Compound; Space group; System; experiment; Theory; Remark; Result
Ti2Pt2Ag; P4/mbm; -; -; r2SCAN meta-GGA; -; "reflectance (450 nm) 43 %; reflectance (550 nm) 53 %; reflectance (633 nm) 54 %; reflectance (650 nm) 54 %"
Tutton salt Rb2Mn(SeO4)2·6H2O; -; -; -; r2SCAN+U; -; magnetisation 0.16 T
RaSr2(PO4)2; #166; -; -; r2SCAN meta-GGA; -; electron effective mass 0.48 electron masses
Ag4SnSiS6; #8; -; -; HISS; -; calculated band gap 1.49 eV
Rb2Se3; #36; -; -; r2SCAN+rVV10 shifted to the HSE06 gap; -; "refractive index at long wavelengths 2.28; electronic permittivity 5.18; refractive index at 589 nm 2.65; birefringence at long wavelengths 0.645; birefringence at 589 nm 1.201; onset of direct absorption at 1 per μm 1.70 eV"
C3FBrTe3; #14; at p = 4 GPa; -; HSE06+D3; -; calculated band gap 0.90 eV
BeHF; #24; -1% (100) biaxial strain; -; rVV10; -; "energy relative to the unstrained cell 0.758 meV/atom; mean in-plane stress, positive in tension -0.721 GPa"
Ti3Te2; I4/mmm; -; -; r2SCAN+rVV10; -; states at Fermi level with spin-orbit coupling 0.68 per eV per atom
Mg4NiAg; #123; -; -; r2SCAN meta-GGA; -; "field gradient Vzz (Ni) 0.65 ×10²¹ V/m²; field gradient's asymmetry (Ni) 0.00; quadrupole coupling size (Ni) 2.53 MHz; highest NQR line (Ni) 1.26 MHz; field gradient Vzz (Ag) 0.32 ×10²¹ V/m²; field gradient's asymmetry (Ag) 0.00"
Sm2Ti2O5S2; I4/mmm; -; band gap = 2.0 eV (approximate value); r2SCAN0; 4f levels left out; calculated least direct gap 2.96 eV
LaIrCuGa2; #129; -; -; r2SCAN meta-GGA; -; "interband ε2 (0.5 eV) 79; interband ε2 (0.75 eV) 39; interband ε2 (1 eV) 32; interband ε2 (1.25 eV) 25; interband ε2 (1.5 eV) 24; interband ε2 (2 eV) 18"
Cs2CdSn3Se8; #19; -; -; r2SCAN+rVV10 with HSE06 band edges; -; "p type limit above valence band 0.63 eV; n type limit below conduction band -0.18 eV"
HoSH; P-6m2; -; -; DFT (PBEsol); -; volume 14.2 Å³ per atom
normal spinel Li2ZnCl4; -; -; -; r2SCAN meta-GGA; -; "highest phonon frequency 368 cm-1; highest longitudinal phonon frequency at gamma 368 cm-1; mean phonon frequency 185 cm-1; Debye temperature of the mean phonon frequency 355 K; widest phonon gap 8 cm-1; zero point energy 34.4 meV/atom"
Ni8RhS8; #225; -; -; r2SCAN meta-GGA; -; "electrons per atom (filled shells, Ni 3d) 8.7; band centre from the Fermi level (filled shells, Ni 3d) -2.51 eV; electrons per atom (filled shells, Rh 4d) 8.0; band centre from the Fermi level (filled shells, Rh 4d) -3.32 eV; electrons per atom (filled shells, S 3p) 4.6; band centre from the Fermi level (filled shells, S 3p) -5.34 eV"
HgCd2S3; #36; n-type carriers; -; HSE06 + SOC; -; "Seebeck coefficient at 300 K (doping 1e+18 per cm³) -248 μV/K; Seebeck coefficient at 300 K (doping 1e+19 per cm³) -91 μV/K; Seebeck coefficient at 300 K (doping 1e+20 per cm³) -24 μV/K"
Co2Ni4Pd3; #12; -; -; r2SCAN meta-GGA; -; site moments (Co) 2.13 μB
MnAl; #51; -; -; r2SCAN meta-GGA; -; "mean Bader charge (Mn) -0.45 e; mean Bader charge (Al) 0.45 e"
NaSmCoWO6; #4; -; -; r2SCAN+U; -; "Neel temperature without 4f moments 9.9 K; mean field temperature without 4f moments 13 K; Curie Weiss temperature without 4f moments -13 K; magnon bandwidth 2.6 meV; fastest magnon speed 1.7 km/s; slowest magnon speed 1.0 km/s"
Ca4Cd; I4/m; -; -; HSE06 hybrid DFT; without LO-TO splitting; highest zone-center phonon 161 cm⁻¹
Ba4SSe3; #123; -; -; DFT-LDA; -; lowest optical phonon at the zone centre (negative if imaginary) 38.93 cm⁻¹
ScSe; #194; -; -; MS-PBEl; -; formation energy -1.62 eV per atom
cubic Cu2O(110)/tetragonal CuInSe2(110) interface; -; -; -; r2SCAN+rVV10; -; "shortest distance across 2.17 Å; interface dipole -0.659 eV"
Ti3PtZn2; P4mm; -; -; r2SCAN meta-GGA; -; calculated band gap with spin-orbit coupling 0.00 eV